First-principles data

According to r2SCAN meta-GGA, Ti9Ta3Sn6C8 [Pm] has a volume of the conventional unit cell of 374.4 Å³, a number of formula units Z of 1 and a volume per atom of 14.40 Å³.

According to r2SCAN meta-GGA, PdAgO₂ [P2/m, No. 10] has a unit cell volume of 105.6 Å³ and a number of formula units Z of 2.

According to DFT (PBE), face-centered cubic cadmium has a unit cell volume (4 atoms) of 88.95 Å³.

According to r2SCAN+rVV10+SOC, ZnNS₃ [C2/m, No. 12] has a cell volume V (20 atoms) of 340.2 Å³.

According to r2SCAN+U, barium zirconium sulfide [P6₃/mmc, No. 194] has a unit cell volume (Z = 6) of 774.9 Å³ and a volume per atom of 25.83 Å³.

At the HSEsol level, CsRbPdS₂ [Imm2, No. 44] shows a unit cell volume (10 atoms) of 268.7 Å³.

At the DFT-LDA level, MgCdO₂ [I-42d, No. 122] shows a unit cell volume of 212.7 Å³ and a number of formula units Z of 4.

At the PET-OMAD-S (machine-learned potential) level, WSiC₂ [P-4m2, No. 115] shows a unit cell volume (8 atoms) of 92.47 Å³.